We ran MACE-MPA-0 (machine-learned potential) on Al3GaN2P2 in Pm and found that its unit cell volume is 120.6 Å³, its number of formula units Z is 1 and its volume per atom is 15.07 Å³.